Simulation summary

According to r2SCAN, Ru2Nb3Ta2 (space group No. 12) has a ΔE_hull of 25 meV atom⁻¹, an E_coh of 7.11 eV atom⁻¹, a density of states at the Fermi level of 0.51 per eV per atom, a band-structure Sommerfeld coefficient γ_band of 8.40 mJ/(mol K²), a density ρ of 12.02 g/cc and a formation enthalpy with spin-orbit coupling of -0.288 eV atom⁻¹.

At the r2SCAN level, In3Ru2Sc3 (space group No. 189) shows a ΔE_hull of 74 meV atom⁻¹, an E_coh of 4.46 eV atom⁻¹, a density of states at the Fermi level of 0.72 per eV per atom, a band-structure Sommerfeld coefficient γ_band of 13.52 mJ/(mol K²) and a density ρ of 7.18 g/cc.

According to r2SCAN, IrHf3Sr4O12 (space group No. 2) has a ΔE_hull of 10 meV atom⁻¹, an E_coh of 6.56 eV atom⁻¹, a density of states at the Fermi level of 0.09 per eV per atom, a band-structure Sommerfeld coefficient γ_band of 4.0 mJ/(mol K²), a density ρ of 7.93 g/cc and a formation enthalpy with spin-orbit coupling of -3.199 eV atom⁻¹.

At the r2SCAN+rVV10 level, InAuMnTe3 (space group No. 62) shows a ΔE_hull of 65 meV atom⁻¹, an E_coh of 3.22 eV atom⁻¹, a density of states at the Fermi level of 0.28 per eV per atom, a band-structure Sommerfeld coefficient γ_band of 3.90 mJ/(mol K²), a density ρ of 7.68 g/cc and a formation enthalpy with spin-orbit coupling of -0.313 eV atom⁻¹.